First-principles data

[r2SCAN+U] CuCr2O5 (C2/c): number of electrons in occupied 3d states per Cu atom = 9.2, VBM-referenced center of mass of the occupied Cu 3d partial DOS = -3.62 eV, number of electrons in occupied 3d states per Cr atom = 3.9, VBM-referenced center of mass of the occupied Cr 3d partial DOS = -3.37 eV, number of electrons in occupied 2p states per O atom = 4.9, VBM-referenced center of mass of the occupied O 2p partial DOS = -3.72 eV
[r2SCAN+rVV10] As1 Se4 Sn5 (I4/m, no. 87): Sn-5s N(EF) per eV per Sn atom = 0.14, Sn-5p N(EF) per eV per Sn atom = 0.15, As-4s N(EF) per eV per As atom = 0.032, As-4p N(EF) per eV per As atom = 0.49, Se-4p N(EF) per eV per Se atom = 0.21
[r2SCAN+rVV10] Cl5 Cu1 Np1 (C2/c, no. 15): m(Cu) = -0.11 μB, m(Np) = 2.95 μB
[the study of a defect (r2SCAN+rVV10, against HSE06's band edges)] Ag3 Ga2 In1 Se6 (I-4, no. 82), Cl_Se: defect formation energy at mid-gap under the most favorable growth conditions = 0.81 eV
[r2SCAN with HSE06 band edges] Ca3Al2Si3O12 garnet, Pr_Ca: zero-phonon line for hole capture in charge state 0 = 5.80 eV, relaxation energy for hole capture in charge state 0 = 0.89 eV, mean phonon energy ħω for hole capture at q = 0 = 75 meV, S (Huang–Rhys, lower bound) for h⁺ capture at q = 0 = 11.8, classical activation barrier to radiationless hole capture at a centre of charge 0 = 6.82 eV, peak photon energy emitted if hole capture by the 0 charge state is radiative = 4.92 eV
[r2SCAN+rVV10] Ce1 Li3 Se8 U3 (R-3m, no. 166): modulus of the Ce atomic spin moment with SO coupling = 0.88 μB, modulus of the U atomic spin moment with SO coupling = 2.32 μB, total spin moment M_spin with spin–orbit coupling (SOC) = 8.64 μB per formula unit
[r2SCAN] Ir1 Li2 Pd1 Sc2 Sn2 (P-4m2, no. 115): principal EFG component Vzz at the Sc site = -1.73 ×10²¹ V/m², scandium electric field gradient (EFG) asymmetry parameter = 0.89, Sc quadrupolar coupling magnitude = 9.20 MHz, highest-frequency Sc NQR line = 1.80 MHz, principal EFG component Vzz at the Pd site = -0.59 ×10²¹ V/m², palladium electric field gradient (EFG) asymmetry parameter = 0.00
[r2SCAN] Al2 Co3 Cu1 (P4mm, no. 99), +3% isotropic strain within the (001) plane: lowest Γ-point phonon frequency excluding acoustic modes (imaginary reported as negative) = 136.9 cm-1